Simulation summary

According to DFT-r2SCAN, Hf<sub>4</sub>SiN<sub>2</sub> in #63 has a per-atom electron population of the occupied Hf(5d) states of 2.8, a band center ε_5d − E<sub>F</sub> of occupied Hf states of -3.17 eV, a per-atom electron population of the occupied Si(3p) states of 3.0, a band center ε_3p − E<sub>F</sub> of occupied Si states of -3.54 eV, a per-atom electron population of the occupied N(2p) states of 4.1 and a band center ε_2p − E<sub>F</sub> of occupied N states of -5.45 eV. According to DFT-r2SCAN, Fe<sub>2</sub>RuGa in #123 has a per-atom electron population of the occupied Ga(4p) states of 2.5 and a band center ε_4p − E<sub>F</sub> of occupied Ga states of -3.94 eV. According to DFT-r2SCAN, Mg3Ga4Al4 in Immm has a per-atom electron population of the occupied Ga(4s) states of 1.2, a band center ε_4s − E<sub>F</sub> of occupied Ga states of -6.73 eV, a per-atom electron population of the occupied Ga(4p) states of 2.8, a band center ε_4p − E<sub>F</sub> of occupied Ga states of -3.36 eV, a per-atom electron population of the occupied Al(3p) states of 2.2 and a band center ε_3p − E<sub>F</sub> of occupied Al states of -4.37 eV. According to r2SCAN+U, RbPuO<sub>4</sub> in #14 has a per-atom electron population of the occupied Rb(4p) states of 6.0, a DOS-weighted average of E − E<sub>VBM</sub> over occupied Rb 4p states of -8.54 eV, a per-atom electron population of the occupied Pu(6d) states of 1.6, a DOS-weighted average of E − E<sub>VBM</sub> over occupied Pu 6d states of -3.17 eV, a per-atom electron population of the occupied Pu(5f) states of 4.8 and a DOS-weighted average of E − E<sub>VBM</sub> over occupied Pu 5f states of -1.65 eV. At the DFT-r2SCAN level, Sc4W2Ga3C3 in C2/c shows a per-atom electron population of the occupied Ga(4p) states of 2.3, a band center ε_4p − E<sub>F</sub> of occupied Ga states of -2.67 eV, a per-atom electron population of the occupied C(2p) states of 3.3 and a band center ε_2p − E<sub>F</sub> of occupied C states of -3.70 eV. At the r2SCAN+rVV10 level, Cd2AsBr in I-42d, tetragonal shows a per-atom electron population of the occupied Cd(4d) states of 10, a DOS-weighted average of E − E<sub>VBM</sub> over occupied Cd 4d states of -7.99 eV, a per-atom electron population of the occupied As(4s) states of 1.8, a DOS-weighted average of E − E<sub>VBM</sub> over occupied As 4s states of -9.85 eV, a per-atom electron population of the occupied As(4p) states of 4.6 and a DOS-weighted average of E − E<sub>VBM</sub> over occupied As 4p states of -1.28 eV. According to DFT-r2SCAN, SrSnSi in C2/m has a per-atom electron population of the occupied Sn(5s) states of 1.5, a band center ε_5s − E<sub>F</sub> of occupied Sn states of -7.70 eV, a per-atom electron population of the occupied Sn(5p) states of 3.0, a band center ε_5p − E<sub>F</sub> of occupied Sn states of -2.89 eV, a per-atom electron population of the occupied Si(3p) states of 3.3 and a band center ε_3p − E<sub>F</sub> of occupied Si states of -3.16 eV. At the DFT-r2SCAN level, Y2MgRh5Ge2 in P4/mbm shows a per-atom electron population of the occupied Ge(4p) states of 2.8 and a band center ε_4p − E<sub>F</sub> of occupied Ge states of -4.30 eV. At the DFT-r2SCAN level, CsCo<sub>2</sub>As<sub>2</sub> in #139 shows a per-atom electron population of the occupied Cs(5p) states of 5.9, a band center ε_5p − E<sub>F</sub> of occupied Cs states of -10.08 eV, a per-atom electron population of the occupied Co(3d) states of 8.0, a band center ε_3d − E<sub>F</sub> of occupied Co states of -2.19 eV, a per-atom electron population of the occupied As(4s) states of 1.7 and a band center ε_4s − E<sub>F</sub> of occupied As states of -11.78 eV. According to DFT-r2SCAN, Y<sub>5</sub>Ir<sub>4</sub>Ge<sub>10</sub> in #127 has a per-atom electron population of the occupied Ge(4p) states of 2.8 and a band center ε_4p − E<sub>F</sub> of occupied Ge states of -3.43 eV. According to r2SCAN+U+rVV10, MnPO<sub>3</sub>F·2H<sub>2</sub>O in #2 has a per-atom electron population of the occupied O(2p) states of 5.1, a DOS-weighted average of E − E<sub>VBM</sub> over occupied O 2p states of -4.41 eV, a per-atom electron population of the occupied F(2p) states of 5.5 and a DOS-weighted average of E − E<sub>VBM</sub> over occupied F 2p states of -6.36 eV. According to r2SCAN+rVV10, C<sub>7</sub>H<sub>5</sub>ONS in #4 has a per-atom electron population of the occupied C(2p) states of 2.7, a DOS-weighted average of E − E<sub>VBM</sub> over occupied C 2p states of -5.21 eV, a per-atom electron population of the occupied H(1s) states of 0.7, a DOS-weighted average of E − E<sub>VBM</sub> over occupied H 1s states of -6.41 eV, a per-atom electron population of the occupied O(2p) states of 4.3 and a DOS-weighted average of E − E<sub>VBM</sub> over occupied O 2p states of -6.23 eV.